With r²SCAN with HSE06 band edges, we obtain for Pm on Li's site in LiH (Fm-3m) a non-4f unpaired-electron count for net charge +2 of 0.00, a non-4f unpaired-electron count for net charge +1 of 1 and a non-4f unpaired-electron count for net charge 0 of 2.

Calculations on Dy on Ge's site in GeSeS (P21/c) with r²SCAN+rVV10 with HSE06 band edges yield a non-4f unpaired-electron count for net charge +3 of 0.00, a non-4f unpaired-electron count for net charge +1 of 0.00, a non-4f unpaired-electron count for net charge 0 of 1 and a non-4f unpaired-electron count for net charge -1 of 0.00.